## cubic ordered Mg0.75Zn0.25Se (P-43m, cubic), substitutional fluorine on the selenium site (FSe), in the growth limit that most favours this defect
r²SCAN+rVV10 with HSE06 band edges results
remark: further charges may be stable
defect formation energy with E_F halfway between the VBM and CBM: 1.25 eV

## CuAu-type copper indium disulfide, indium-on-copper antisite (InCu), in the growth limit that most favours this defect
r²SCAN with HSE06 band edges results
remark: further charges may be stable
defect formation energy with E_F halfway between the VBM and CBM: 0.41 eV

## YZnPO (R-3m), Y vacancy, in the growth that favours it most
r²SCAN with HSE06 band edges results
defect formation energy with E_F halfway between the VBM and CBM: 1.20 eV

## AgGaS2 (Pna21), interstitial Ga, in the growth that favours it most
r²SCAN with HSE06 band edges results
remark: further charges may be stable
defect formation energy with E_F halfway between the VBM and CBM: 1.98 eV

## monoclinic Cu2CdSiTeSe3 (Cm, monoclinic), substitutional phosphorus on the silicon site (PSi), in the growth limit that most favours this defect
r²SCAN with HSE06 band edges results
defect formation energy with E_F halfway between the VBM and CBM: 1.67 eV

## triclinic C20H14O2 (P-1, triclinic), hydrogen vacancy defect (VH), Wyckoff 2i, x = 0.46, y = 0.85, z = 0.29, at equilibrium with the decomposition phases
r²SCAN+rVV10 with HSE06 band edges results
defect formation energy with E_F halfway between the VBM and CBM: 1.86 eV

## NdMoO4Br (P-1), Br on O's site, site 2i at 0.19 0.43 0.7, in the growth that favours it most
r²SCAN with HSE06 band edges results
remark: further charges may be stable
defect formation energy with E_F halfway between the VBM and CBM: 1.65 eV

## monoclinic ordered Ga0.125Al0.875N (Cm, monoclinic), nitrogen vacancy defect (VN), 4b position, fractional coordinates 0.15, 0.25, 0.17, optimal growth conditions for forming the defect
r²SCAN with HSE06 band edges results
defect formation energy with E_F halfway between the VBM and CBM: 3.12 eV